When 121Sb Mössbauer spectroscopy of hexagonal U$_3$ZrSb$_5$ (P6$_3$/mcm, #193) is calculated with r2SCAN+rVV10, the site-averaged isomer shift δ$_{IS}$ (rel. to InSb) is 0.67 mm/s. We ran r2SCAN+rVV10 on 121Sb Mössbauer spectroscopy of monoclinic MnFeSb$_6$ (C2/m, #12) and found that its site-averaged isomer shift δ$_{IS}$ (rel. to InSb) is -0.71 mm/s. We ran r²SCAN on the 121Sb Mössbauer spectrum of ScAuSb2 (Cm) and found that its site-averaged isomer shift δ$_{IS}$ (rel. to InSb) is -1.23 mm/s. We ran r2SCAN+rVV10 on the 121Sb Mössbauer spectrum of CaZrSb2 (R3m) and found that its site-averaged isomer shift δ$_{IS}$ (rel. to InSb) is 1.06 mm/s. We ran r2SCAN+rVV10 on the 121Sb Mössbauer spectrum of YSb3 (Pmm2) and found that its site-averaged isomer shift δ$_{IS}$ (rel. to InSb) is -1.54 mm/s. We ran r2SCAN+rVV10 on 121Sb Mössbauer spectroscopy of CuPt-ordered InGaSb$_2$ and found that its site-averaged isomer shift δ$_{IS}$ (rel. to InSb) is 0.51 mm/s. When 121Sb Mössbauer spectroscopy of triclinic Fe$_3$TiSb$_2$(PO$_4$)$_6$ (P1, #1) is calculated with r²SCAN, the site-averaged isomer shift δ$_{IS}$ (rel. to InSb) is -8.31 mm/s. When 121Sb Mössbauer spectroscopy of hexagonal U$_3$CrSb$_5$ (P6$_3$/mcm, #193) is calculated with r²SCAN, the site-averaged isomer shift δ$_{IS}$ (rel. to InSb) is 0.56 mm/s.